{"compound": "SrBi2O4 (100) on top of lanthanum hafnate (110)", "method": "r2SCAN+rVV10", "separation work [J m⁻²]": 0.50, "minimum interfacial distance [Å]": 2.23, "interfacial dipole shift [eV]": -0.60}
{"compound": "TaNb4Rh5", "space_group": "P4/mmm", "method": "DFT (r2SCAN)", "g(E_F) [per eV per atom]": 0.78}
{"compound": "TaNi2B4", "space_group": "Immm", "system": "pressure: 1.5 GPa", "method": "DFT (PBEsol)", "electronic density of states near the Fermi level (within about 0.2 eV) [states/eV per atom]": 0.389}
{"compound": "NaGdGe38Se8S32", "space_group": "P1", "method": "DFT (r2SCAN)", "bulk modulus B_0 [GPa]": 21}
{"compound": "Ni9In2Sb", "space_group": "P4/mmm", "method": "DFT (r2SCAN)", "bulk resistivity times mean free path along the axis where the product is largest [×10⁻¹⁶ Ω m²]": 69.0}
{"compound": "Cu3TaTe2S2", "space_group": "Cmm2", "method": "DFT (r2SCAN)", "maximum squared thickness-shear coupling factor [%]": 1.8, "largest effective transverse piezoelectric coefficient of a clamped film [C/m²]": 0.16, "maximum thin-film energy harvesting figure of merit [GPa]": 0.42}
{"compound": "CuGaGeP3", "space_group": "C2", "method": "a learned potential, harmonic, on a structure that the potential relaxed and DFT didn't", "frequency of the softest zone-centre optic mode with a machine-learning interatomic potential (negative when imaginary) [1/cm]": 23, "highest Γ-point phonon frequency without LO-TO splitting (machine-learning potential) [1/cm]": 459, "lowest phonon frequency at cell-doubling wavevectors from a machine-learning potential (negative if imaginary) [1/cm]": 11, "frequency of the most unstable phonon mode with a machine-learned interatomic potential (negative, or 0 if all modes are stable) [1/cm]": 0, "highest phonon frequency from a machine-learned interatomic potential [1/cm]": 463, "MLIP-predicted mean phonon wavenumber [1/cm]": 246}
{"compound": "kotoite-type cadmium orthoborate", "method": "hybrid DFT (HSE06)", "theoretical band gap [eV]": 3.23}